{"compound": "Ba6Sr8Ir", "space_group": "R-3", "method": "r²SCAN", "unit cell volume (hexagonal axes, 45 atoms) [Å³]": 2570}
{"compound": "Hf₃Ir₄Sb₄Zr", "space_group": "No. 111", "method": "r²SCAN", "unit cell volume [Å³]": 257.4, "number of formula units Z": 1}
{"compound": "CNTi₃W", "space_group": "No. 38", "method": "HISS", "unit cell volume [Å³]": 146.0, "number of formula units Z": 2}
{"compound": "AlInP₂", "space_group": "No. 46", "method": "r2SCAN+D3(BJ)", "unit cell volume [Å³]": 726.5, "number of formula units Z": 8}
{"compound": "As₂Na₂NiRu", "space_group": "No. 72", "method": "r²SCAN", "unit cell volume [Å³]": 439.0, "number of atoms in the cell": 24}
{"compound": "MgGe6", "space_group": "Cmcm", "method": "PBEsol", "unit cell volume (Z = 4) [Å³]": 606.6}
{"compound": "BaSrZrSnO6", "space_group": "P4/nmm", "method": "MACE-MPA-0 (machine-learned potential)", "unit cell volume [Å³]": 293.9, "number of formula units Z": 2}
{"compound": "K2SrIn", "space_group": "P4/mmm", "method": "HSE06", "unit cell volume (Z = 1) [Å³]": 205.1}
{"compound": "CoGaMnRu", "space_group": "No. 216", "method": "PET-OMat-S (machine-learned potential)", "unit cell volume [Å³]": 201.6, "number of atoms in the cell": 16}
{"compound": "C₂₁H₁₃CdNO₄", "space_group": "No. 2", "method": "r2SCAN+rVV10", "unit cell volume [Å³]": 812.0, "number of atoms in the cell": 80}
{"compound": "Br₂Ca₃Fe₂O₄", "space_group": "No. 139", "method": "r2SCAN+rVV10", "unit cell volume [Å³]": 346.9, "number of atoms in the cell": 22}
{"compound": "InLaNSc₂", "space_group": "No. 123", "method": "PBEsol", "unit cell volume (5 atoms) [Å³]": 102.5}
{"compound": "Co₂Ga₂InMn", "space_group": "No. 139", "method": "SevenNet-l3i5 (machine-learned potential)", "unit cell volume (Z = 4) [Å³]": 335.0, "volume per atom [Å³]": 13.96}
{"compound": "tungsten", "space_group": "No. 229", "method": "LDA", "unit cell volume (2 atoms) [Å³]": 31.04}
{"compound": "Fe₃Si₅Y₂", "space_group": "No. 72", "method": "r²SCAN", "unit cell volume [Å³]": 600.4, "number of atoms in the cell": 40}
{"compound": "Fe2Co2PdPtMnNi", "space_group": "R3m", "method": "r²SCAN", "unit cell volume (hexagonal axes, 24 atoms) [Å³]": 310.1}
{"compound": "SbBr3", "space_group": "C2/m", "method": "SevenNet-0+D3(BJ) (machine-learned potential)", "unit cell volume [Å³]": 531.0, "number of formula units Z": 4, "volume per atom [Å³]": 33.19}
{"compound": "Ni2Au2Sn3", "space_group": "Amm2", "method": "HSE06", "unit cell volume [Å³]": 265.1, "number of atoms in the cell": 14}
{"compound": "Hf₃N₄Zr", "space_group": "No. 12", "method": "PBEsol", "unit cell volume [Å³]": 183.1, "number of formula units Z": 2, "volume per atom [Å³]": 11.44}
{"compound": "Cs₂Mn₂O₃", "space_group": "No. 14", "method": "PBE+U", "unit cell volume (14 atoms) [Å³]": 270.1}
{"compound": "AlCu₅Ni₂", "space_group": "No. 12", "method": "MACE-MPA-0 (machine-learned potential)", "unit cell volume [Å³]": 189.2, "number of formula units Z": 2, "volume per atom [Å³]": 11.83}
{"compound": "Ni2In-type dicobalt germanide", "method": "MACE-MPA-0 (machine-learned potential)", "unit cell volume (6 atoms) [Å³]": 69.97}
{"compound": "K₂O₆Pd₃", "space_group": "No. 2", "method": "r²SCAN", "unit cell volume [Å³]": 156.5, "number of atoms in the cell": 11}
{"compound": "Mn3MoO6", "space_group": "Ia-3", "method": "r2SCAN+U", "unit cell volume [Å³]": 896.0, "number of formula units Z": 8, "volume per atom [Å³]": 11.20}